ZrNb3Se8 (space group R-3m), +1.2% biaxial strain in the (0001) plane
functional: rev-vdW-DF2
density of electronic states g(E) within roughly 0.4 eV on either side of the Fermi level: 0.545 states/eV per atom
elastic strain energy: 2.523 meV/atom
mean in-plane stress (negative in compression): 1.540 GPa

Sr2MgIr2 intermetallic (space group Immm)
functional: r2SCAN
size of the spin moment per iridium atom with spin-orbit interaction included: 0.22 μ_B
total spin magnetic moment with spin-orbit coupling: 0.42 μB per formula unit

MnPtSi2 (space group P21), spins ferromagnetic
functional: BEEF-vdW
net magnetic moment μ: 0.27 μ_B/atom

CaCu5Al7 intermetallic (space group Imm2), (110) face, top layer half a layer of Al, then CaCu2Al2
functional: r2SCAN
E_vac − EF: 3.90 eV

Ag2BInS4 (space group I-4), Ag vacancy, site 2c at 0 0.5 0.25
functional: r²SCAN with HSE06 band edges
acceptor ionization energy (0/-): 0.11 eV
charge-state transition level (0/-) under the CBM: 2.04 eV

As3LaS6 (space group P2_1/m)
functional: r²SCAN+rVV10
mh at 8° to the (001) plane normal: 1.5 m_0
hole effective mass along [010]: 1.7 m_0
hole eff. mass (8° from a): 3.1 m_0

Cs4B9S9 (space group P-1), (001) surface, ending in Cs over S and Cs, from the bulk band edges
functional: r2SCAN
E_vac − E_VBM: 4.63 eV

lithium erbium germanide (LiErGe) (space group P-62m)
functional: r2SCAN
L* value: 76
CIELAB a*: 3
b* (CIELAB color): -4
metric chroma C*ab: 5